DFT-r2SCAN run on FeRh6Al (C2/m) finished: cell volume per atom = 13.6 Å3/atom
DFT-HSE06 run on zinc metasilicate ilmenite finished: calculated largest eigenvalue gap in the neighborhood of the Fermi level = 5.960 eV, calculated HOMO-LUMO energy gap ΔE_HL = 5.960 eV